DFT results

| Crystal | Symmetry | Functional | Remark | Result |
|---|---|---|---|---|
| tetragonal Mg4NiPt15 | #123 | r2SCAN meta-GGA | - | energy above hull 4 meV/atom; cohesive energy 5.35 eV/atom; states at Fermi level 0.90 per eV per atom; unenhanced Sommerfeld coefficient 42.4 mJ/(mol K²); density 17.09 g/cm³; formation energy with spin-orbit coupling -0.493 eV/atom |
| MnCoRhGa | F-43m | r2SCAN meta-GGA | - | vibrational entropy (50 K) 6.8 J/(mol K); vibrational entropy (100 K) 32.8 J/(mol K); vibrational entropy (200 K) 83.2 J/(mol K); vibrational entropy (298 K) 118.8 J/(mol K); vibrational entropy (600 K) 185.6 J/(mol K); vibrational entropy (1000 K) 236.0 J/(mol K) |
| rhombohedral Zr2NbMoC4 | #160 | r2SCAN meta-GGA | - | energy above hull 91 meV/atom; cohesive energy 7.36 eV/atom; states at Fermi level 0.28 per eV per atom; unenhanced Sommerfeld coefficient 5.28 mJ/(mol K²); density 7.35 g/cm³ |
| orthorhombic La3Y3Au4 | #38 | r2SCAN meta-GGA | - | energy above hull 43 meV/atom; cohesive energy 4.52 eV/atom; states at Fermi level 0.94 per eV per atom; unenhanced Sommerfeld coefficient 22.1 mJ/(mol K²); density 8.88 g/cm³; formation energy with spin-orbit coupling -0.761 eV/atom |
| trigonal VTaSiC3 | #156 | PBEsol+DMFT | - | electronic heat capacity coefficient γ 8.304 mJ/(mol K²) |
| tetragonal NdTe2 | #129 | r²SCAN+rVV10 | 4f levels left out | energy above hull 12 meV/atom; states at Fermi level 0.18 per eV per atom; unenhanced Sommerfeld coefficient 1.29 mJ/(mol K²); density 7.22 g/cm³; formation energy with spin-orbit coupling -1.480 eV/atom |
| C14 ZrAl2 | - | r2SCAN meta-GGA | - | vibrational entropy (50 K) 2.4 J/(mol K); vibrational entropy (100 K) 15.9 J/(mol K); vibrational entropy (200 K) 48.0 J/(mol K); vibrational entropy (298 K) 72.9 J/(mol K); vibrational entropy (600 K) 121.8 J/(mol K); vibrational entropy (1000 K) 159.3 J/(mol K) |
| hexagonal TiAgAl2 | #187 | PBEsol+DMFT | - | electronic heat capacity coefficient γ 5.204 mJ/(mol K²) |
| trigonal Rb3AgPd2F9 | #164 | r2SCAN meta-GGA | - | energy above hull 13 meV/atom; cohesive energy 3.54 eV/atom; states at Fermi level 0.21 per eV per atom; unenhanced Sommerfeld coefficient 7.3 mJ/(mol K²); density 5.14 g/cm³ |
| monoclinic Mg5CdO6 | #12 | r2SCAN meta-GGA | - | isochoric heat capacity (50 K) 14 J/(mol K); isochoric heat capacity (100 K) 70 J/(mol K); isochoric heat capacity (200 K) 179 J/(mol K); isochoric heat capacity (298 K) 232 J/(mol K); isochoric heat capacity (600 K) 280 J/(mol K); isochoric heat capacity (1000 K) 292 J/(mol K) |
| Ni6AlSb | P4/mmm | r2SCAN meta-GGA | - | energy above hull 9 meV/atom; cohesive energy 4.52 eV/atom; states at Fermi level 0.62 per eV per atom; unenhanced Sommerfeld coefficient 11.68 mJ/(mol K²); density 8.85 g/cm³; formation energy with spin-orbit coupling -0.265 eV/atom |
| Ca3Pt8As | R3m | r2SCAN meta-GGA | - | energy above hull 65 meV/atom; cohesive energy 5.35 eV/atom; states at Fermi level 0.44 per eV per atom; unenhanced Sommerfeld coefficient 12.4 mJ/(mol K²); density 12.87 g/cm³; formation energy with spin-orbit coupling -0.776 eV/atom |